First-principles data

[r2SCAN] CdZrNi2 (space group P4/mmm): cell volume per atom = 16 Å³ per atom
[HSE06] NiTe (space group R3m): computed energy gap = 0.0 eV